{"compound": "Ca3BiCl3", "space_group": "Pm-3m", "method": "DFT-PBE", "unit cell volume (7 atoms) [Å³]": 220.4}